- LaNiC2 (Amm2): DFT (r2SCAN) electron-phonon coupling parameter λ_ep 0.77, percentage of the electron-phonon coupling constant λ from the three lowest branches 34 %, superconducting transition temperature 10 K, anisotropic T_c 11 K, McMillan T_c 11 K, Allen-Dynes superconducting critical temperature 12 K; vs experiment: superconducting temperature = 2.75 K (CeNiC2 type)